Within HSE06 hybrid DFT, interstitial C in amorphous MgAl2O4 (remark: this method missed its lab check; a learned potential made the glass) is found to have a site-to-site standard deviation of the vertical transition level (-3 → -2) relative to the valence band maximum of 0.48 eV.
Within r2SCAN meta-GGA, LaCm3(PO4)4 (space group Cm) is found to have a zz component of the La electric-field-gradient tensor in its principal axis system of -7.26 ×10²¹ V/m², an asymmetry parameter of the electric field gradient at La of 0.33, an abs(C_Q) for La of 36.2 MHz and a La NQR frequency ν_NQR (highest line) of 7.67 MHz.
CaEuReH6 (space group F-43m) was studied in r2SCAN meta-GGA, where its saturation magnetic polarisation J_s equals 0.70 T.
Within r2SCAN meta-GGA, MnNi2Cu (space group I4/mmm) is found to have an enthalpy of formation of -0.10 eV atom⁻¹.